Simulation summary

formula & symmetry & functional & orbital moment of the most magnetic atom in r2SCAN [μB] \\
\hline
η-Mn3N2 & I4/mmm & r²SCAN with spin-orbit coupling in second variation & -0.004 \\